Simulation summary

MgHf3Co4 (space group R-3m) | r²SCAN | average imaginary part of the interband relative permittivity (800–2500 nm): 16
Li2UF5 (space group Pmmn) | r²SCAN+U shifted to the HSE06 gap | real part of the refractive index for E ∥ a at 589 nm: 1.63 | refractive index at 589 nm for light polarized along b: 1.56 | refractive index n_c at 589 nm: 1.55
InCrTeO6 (space group P321) | HSE06 | calculated smallest direct band-gap energy E_g,dir: 3.71 eV | calculated electronic band gap E_g with SOC included: 3.42 eV
Zr2Nb2C3 (space group C2/m) | isotropic Eliashberg theory in PBEsol | isotropic Migdal–Eliashberg critical temperature: 0.0 K
C15 NdPt2 | r²SCAN | absorption cross section per unit volume of a small sphere in water from 400 to 700 nm: 12 μm²/μm³ | absorption cross section per unit volume of a small sphere in water from 700 to 1350 nm: 4.3 μm²/μm³
C7H8BiBr3Te (space group P21/c) | r²SCAN+rVV10 | calculated smallest direct band-gap energy E_g,dir: 2.77 eV | calculated electronic band gap E_g with SOC included: 2.23 eV
C13H17ClN4O3 (space group P-1) | r²SCAN+rVV10 | E_above_hull: 287 meV per atom | cohesive energy: 4.63 eV per atom | mass density: 1.56 g/cm³
P63mc AlN(11-20)/4H SiC(11-20) heterojunction | r²SCAN+rVV10 (remark: this method missed its lab check) | hole barrier from AlN into SiC: -1.80 eV | electron barrier from SiC into AlN: 0.54 eV
Zn3TeSe2 (space group Cc), Se(i), in the growth that favours it most | r²SCAN+rVV10 with HSE06 band edges | formation energy for E_F in the middle of the band gap: 2.86 eV
Cr3B2 (space group P4/mbm) | r²SCAN | Cr 3d projected DOS at the Fermi level (states/eV per Cr atom): 1.04 | B 2p projected DOS at the Fermi level (states/eV per B atom): 0.062
Y2Cu3Si (space group Pmm2), Al substituting for Si, 1 in 4 | r²SCAN | substitution energy: 0.59 eV
KAgNi2F6 (space group P4/mmm) | HSE06 | calculated bandgap: 4.77 eV
LiTl2CuSe4 (space group I-4) | r²SCAN+rVV10 | root-mean-square displacement of lithium along the c axis at 298 K: 0.154 Å | r.m.s. amplitude of thermal vibration of Li transverse to the c-axis at T = 298 K: 0.157 Å | root-mean-square displacement of thallium along the c axis at 298 K: 0.136 Å | r.m.s. amplitude of thermal vibration of Tl transverse to the c-axis at T = 298 K: 0.138 Å | root-mean-square displacement of copper along the c axis at 298 K: 0.145 Å | r.m.s. amplitude of thermal vibration of Cu transverse to the c-axis at T = 298 K: 0.146 Å
orthorhombic perovskite calcium zirconium sulfide, Ca(Zr), in the growth that favours it most | r²SCAN with HSE06 band edges (remark: further charges may be stable) | formation energy for E_F in the middle of the band gap: 1.52 eV
Ti5B2Sb (space group I4/mcm) | r²SCAN | minimum B–B interatomic distance: 1.95 Å | minimum titanium–boron bond distance d_min: 2.34 Å | minimum titanium–antimony bond distance d_min: 2.76 Å
Bi(TeO3)F (space group Pca21) | r²SCAN | n(Bi 6s) per atom summed over filled states: 1.9 | occupied Bi 6s band centre relative to the VBM: -7.93 eV | n(Bi 6p) per atom summed over filled states: 1.2 | occupied Bi 6p band centre relative to the VBM: -4.05 eV | n(Te 5s) per atom summed over filled states: 1.4 | occupied Te 5s band centre relative to the VBM: -7.86 eV
P21/m Nb2Se3(10-1) on top of Fm-3m PbTe(100) | r²SCAN+rVV10 | shortest distance across the interface: 3.37 Å | interface dipole potential step ΔV: 0.35 eV
MoMnC (space group P4/mmm) | r²SCAN | mass density: 7.48 g/cm³ | formation energy with respect to competing phases: 137 meV per atom | cohesive energy: 5.47 eV per atom | DOS at the Fermi level: 0.53 per eV per atom
LiBeBO3 (space group P-1) | r²SCAN | static dielectric constant ε_0: 5.8
Ba2MgIn3Sn4 (space group P-4m2) | r²SCAN | average volume of barium atoms by Bader partitioning: 30.9 Å³ | average volume of magnesium atoms by Bader partitioning: 10.1 Å³ | average volume of indium atoms by Bader partitioning: 28.5 Å³ | average volume of tin atoms by Bader partitioning: 38.6 Å³
MoTe2 (molybdenum(IV) telluride) (space group P-6m2), Ta(Mo), site 2h at 1/3 2/3 0.32, in the growth that favours it most | r²SCAN+rVV10 with HSE06 band edges | formation energy (charge +1, Fermi level at VBM): 0.53 eV | formation energy (charge 0, Fermi level at VBM): 0.32 eV | formation energy (charge -1, Fermi level at VBM): 0.65 eV
TaNbC2 (space group P-6m2), at 5 GPa | SCAN | volume: 10.9 Å^3/atom
KCrAs2O7 (space group P-1) | r²SCAN+U | net magnetization: 0.00 μB/atom
monoclinic BaBiO3 (space group C2/m), (001) surface | r²SCAN | workfunction: 3.04 eV